Simulation summary

According to r2SCAN meta-GGA, Sr2CuMnO3S [P4/nmm] has an intraband plasma frequency of 1.08 eV, a r.m.s. Fermi speed of 2.15 ×10⁵ m/s, a bulk resistivity × electron mean free path of 110 ×10⁻¹⁶ Ω m², a smallest principal plasma frequency of 0.46 eV, a maximum plasma frequency of 1.28 eV and a ρλ along the most favorable axis of 82.9 ×10⁻¹⁶ Ω m².
At the r2SCAN meta-GGA level, La2RuSi3 (lanthanum ruthenium silicide) [Fmmm] shows an intraband plasma frequency of 2.44 eV, a r.m.s. Fermi speed of 2.62 ×10⁵ m/s, a bulk resistivity × electron mean free path of 24.0 ×10⁻¹⁶ Ω m², a smallest principal plasma frequency of 2.19 eV, a maximum plasma frequency of 2.80 eV and a ρλ along the most favorable axis of 19.9 ×10⁻¹⁶ Ω m².
At the r2SCAN meta-GGA level, CrFe4Co10Ge5 (chromium iron cobalt germanide) [R-3m] shows an intraband plasma frequency of 4.26 eV, a r.m.s. Fermi speed of 6.26 ×10⁵ m/s, a bulk resistivity × electron mean free path of 18.9 ×10⁻¹⁶ Ω m², a smallest principal plasma frequency of 3.07 eV, a maximum plasma frequency of 4.75 eV and a ρλ along the most favorable axis of 15.8 ×10⁻¹⁶ Ω m².
According to r2SCAN meta-GGA, CoCuP (cobalt copper phosphide) [P4/nmm] has an intraband plasma frequency of 4.26 eV, a r.m.s. Fermi speed of 3.58 ×10⁵ m/s, a bulk resistivity × electron mean free path of 11.0 ×10⁻¹⁶ Ω m², a smallest principal plasma frequency of 3.42 eV, a maximum plasma frequency of 4.62 eV and a ρλ along the most favorable axis of 9.82 ×10⁻¹⁶ Ω m².
At the r2SCAN meta-GGA level, the Ti-Sn compound Ti2Sn3 [Cmce] shows an intraband plasma frequency of 2.22 eV, a r.m.s. Fermi speed of 3.13 ×10⁵ m/s, a bulk resistivity × electron mean free path of 34.7 ×10⁻¹⁶ Ω m², a smallest principal plasma frequency of 1.72 eV, a maximum plasma frequency of 2.68 eV and a ρλ along the most favorable axis of 25.2 ×10⁻¹⁶ Ω m².
According to r2SCAN meta-GGA, the Cu-Ti-Ga compound Cu2TiGa [F-43m] has an intraband plasma frequency of 4.42 eV, a r.m.s. Fermi speed of 4.46 ×10⁵ m/s and a bulk resistivity × electron mean free path of 11.6 ×10⁻¹⁶ Ω m².
At the r2SCAN meta-GGA level, the Y-Mg-Zn compound YMgZn5 [Pnma] shows an intraband plasma frequency of 3.52 eV, a r.m.s. Fermi speed of 4.88 ×10⁵ m/s, a bulk resistivity × electron mean free path of 20.8 ×10⁻¹⁶ Ω m², a smallest principal plasma frequency of 3.24 eV, a maximum plasma frequency of 3.88 eV and a ρλ along the most favorable axis of 17.8 ×10⁻¹⁶ Ω m².
According to r2SCAN meta-GGA, Ti4CuAlC2 (titanium copper aluminum carbide) [P-6m2] has an intraband plasma frequency of 3.35 eV, a r.m.s. Fermi speed of 3.32 ×10⁵ m/s, a bulk resistivity × electron mean free path of 16.1 ×10⁻¹⁶ Ω m², a smallest principal plasma frequency of 2.12 eV, a maximum plasma frequency of 3.82 eV and a ρλ along the most favorable axis of 12.9 ×10⁻¹⁶ Ω m².